DFT results

| crystal | space group | system | functional | remark | result |
|---|---|---|---|---|---|
| wurtzite AlN | P63mc, hexagonal | gallium at the aluminum position complexed with lithium at the aluminum position | DFT-HSE06 | - | transition level above valence band (+1/0) 0.46 eV; transition level below conduction band (+1/0) 5.14 eV; transition level above valence band (0/-1) 1.12 eV; transition level below conduction band (0/-1) 4.48 eV; transition level above valence band (-1/-2) 1.82 eV; transition level below conduction band (-1/-2) 3.78 eV |
| AlIn7As8 | F-43m, cubic | silicon at the aluminum position | r²SCAN+rVV10 with HSE06 band edges | - | transition level above valence band (+1/0) 0.69 eV; transition level below conduction band (+1/0) 0.00 eV |
| AlCuGeS4 | I-4, tetragonal | hydrogen at an interstitial site | r²SCAN with HSE06 band edges | - | transition level above valence band (+1/-1) 1.91 eV; transition level below conduction band (+1/-1) 1.06 eV |
| TiO2-II | - | vacant oxygen site | DD-RSH-CAM | further charges may be stable | transition level above valence band (+2/+1) 3.81 eV; transition level below conduction band (+2/+1) 1.07 eV |